DFT results

At the DFT-PBEsol level, PdCoNi2 (space group F-43m) shows a conventional cell volume of 188.4 Å³ and a number of atoms in the cell of 16.
According to DFT (r2SCAN), MnPd6Zr (space group P4/mmm) has a volume of the unit cell of 123.7 Å³, a number of formula units Z of 1 and a volume per atom of 15.47 Å³.
At the DFT (r2SCAN) level, AlTi (space group P4/nmm) shows a volume of the conventional unit cell of 65.31 Å³, a number of formula units Z of 2 and a volume per atom of 16.33 Å³.
According to PET-MAD-S 1.6 (machine-learned potential), B8N7P (space group Pm) has a unit-cell volume (Z = 1) of 104.9 Å³.
At the DFT-PBE level, BrCl3Li4 (space group Pm-3m) shows a cell volume of 145.4 Å³, a number of formula units Z of 1 and a volume per atom of 18.17 Å³.
At the r2SCAN+D3(BJ)-ATM level, Cd2O4Zr (space group Pbam) shows a unit-cell volume of 181.2 Å³, a number of atoms in the cell of 14 and a volume per atom of 12.94 Å³.
At the CHGNet 0.3.0 (machine-learned potential) level, As2Ga3Sb (space group I-4m2) shows a cell volume V (Z = 2) of 308.3 Å³.
At the SOGGA level, ScFeCo2C (space group P4/mmm) shows a unit cell volume (Z = 1) of 53.13 Å³.
According to DFT (LDA), A15 GeMo3 (space group Pm-3n) has a volume of the conventional unit cell of 116.1 Å³, a number of atoms in the cell of 8 and a volume per atom of 14.51 Å³.
According to DFT (r2SCAN), Ba3GeO4 (space group Pmn21) has a conventional cell volume (Z = 2) of 326.6 Å³.
According to DFT-PBE, Co2NiRh (space group Pmm2) has a volume of the conventional unit cell of 47.48 Å³ and a number of atoms in the cell of 4.
At the r2SCAN+rVV10 level, MnPd2Sn (space group Fm-3m) shows a volume of the unit cell of 257.4 Å³ and a number of formula units Z of 4.